Q: What does GGA-PBEsol give for Ca2MgH6 (No. 139)?
A: The conventional cell volume is 190.8 Å³, the number of atoms in the cell is 18 and the volume per atom is 10.60 Å³.

Q: What does SG4 give for Zn4CdS4Te (No. 87)?
A: The volume of the unit cell is 359.6 Å³, the number of formula units Z is 2 and the volume per atom is 17.98 Å³.

Task: estimate the r2SCAN+D4 result for mercury(II) iodide nitrate (No. 62).
Answer: unit cell volume 491.0 Å³, number of formula units Z 4 and volume per atom 20.46 Å³

Q: What does SevenNet-l3i5 (machine-learned potential) give for CrPd12Sn3 (No. 123)?
A: The cell volume V is 259.3 Å³ and the number of formula units Z is 1.

Q: What does GGA-PBEsol give for Ca3AlO (No. 221)?
A: The unit cell volume (5 atoms) is 109.4 Å³ and the volume per atom is 21.89 Å³.

Q: What does r2SCAN+rVV10 give for HfBi4 (No. 124)?
A: The volume of the unit cell (10 atoms) is 303.0 Å³.

Q: What does r²SCAN give for PdAu2Al6 (No. 71)?
A: The conventional cell volume is 320.5 Å³ and the number of atoms in the cell is 18.

Task: estimate the HSE result for Sr7W5O22 (No. 2).
Answer: unit-cell volume (Z = 2) 1079 Å³ and volume per atom 15.87 Å³

Task: estimate the GGA-PBEsol result for In2RuFeO6 (No. 146).
Answer: cell volume (hexagonal axes, Z = 3) 339.8 Å³

Task: estimate the r2SCAN+SOC result for W4Rh (No. 166).
Answer: cell volume (hexagonal axes, 15 atoms) 234.3 Å³

Q: What does PBE+D3(BJ) give for nevskite (bismuth monoselenide) (No. 164)?
A: The volume of the conventional unit cell is 347.9 Å³, the number of atoms in the cell is 12 and the volume per atom is 28.99 Å³.

Q: What does r²SCAN give for AgLi2LaP2 (No. 164)?
A: The conventional cell volume is 109.4 Å³, the number of atoms in the cell is 6 and the volume per atom is 18.23 Å³.